First-principles data

| Formula | Space group | System | Functional | Result |
|---|---|---|---|---|
| RbHg2GaTe4 | No. 23 | - | LDA | V/N 33.6 A^3/atom |
| CsZn4Ga3Al2Te3Se9 | No. 1 | - | r²SCAN+rVV10 | B_0 39 GPa |
| CaNiIn4 | Cmcm | - | r2SCAN | ω_p 5.1 eV; root mean square electron velocity on the Fermi surface 0.82 ×10⁶ m/s; electron–phonon coupling-weighted log-average phonon energy ħω_log 11 meV; Allen–Dynes root-mean-square phonon frequency ω_2 13 meV; Eliashberg function moment 2∫ω α²F(ω) dω 52 meV²; phonon energy at which the cumulative electron-phonon coupling λ(ω) reaches half its total 11 meV |
| Cd2Zn2TeSe3 | No. 5 | temperature: 300, mass of: Cd, mass: 65.4 | Boltzmann equation in r²SCAN, with Cd's mass set to 65.4 | orientation-averaged phonon thermal conductivity at room temperature from the Boltzmann transport equation using r²SCAN and a modified mass for one element 6.78 W m-1 K-1; lattice thermal conductivity along the most conductive direction at room temperature (BTE, r2SCAN, atomic mass of one element changed) 6.95 W m-1 K-1; κ_lat along the lowest-conductivity axis (T = 300 K, BTE, r²SCAN, mass of one atomic species changed) 6.66 W m-1 K-1; lattice thermal conductivity anisotropy κ_max/κ_min at room temperature with one element's mass changed (BTE, r2SCAN) 1.04; direction-averaged κ_L at room temperature without isotope scattering (r2SCAN phonon BTE, modified atomic mass for one element) 6.91 W m-1 K-1; mean fractional linewidth ⟨Γ/ω⟩ at room temperature from the phonon BTE (r2SCAN, one element assigned a different mass) 1.43 % |
| As4Se2S3 | C2/c | - | r²SCAN+rVV10 shifted to the HSE06 gap | refractive index extrapolated to infinite wavelength 2.98; electronic part of the relative permittivity (ε_el) 8.86; refractive index at 589 nm 3.66; long-wavelength birefringence 0.575; Δn at 589 nm 1.368; threshold energy for direct absorption of 1 per micrometer 1.73 eV |
| CdZn2S3 | No. 9 | S self-interstitial (S_i) | r²SCAN with HSE06 band edges | no-phonon line energy for electron trapping by the defect in charge state +1 2.19 eV; Franck–Condon shift for electron capture at charge +1 0.40 eV; ⟨ħω⟩ (e⁻ capture, initial q = +1) 34 meV; Huang–Rhys factor S (lower bound, electron capture, q = +1) 11.7; classical barrier for electron capture by multiphonon emission at a center of charge +1 1.99 eV; E_em (radiative e⁻ capture, initial charge +1) 1.79 eV |
| CaMg2VF8 | No. 65 | - | r²SCAN + spin-orbit coupling | m_orb(V) for M ∥ a -0.026 μB |
| ZnGaAsS | Pmm2 | - | r2SCAN | total magnetic moment per atom 0.00 μ_B/atom |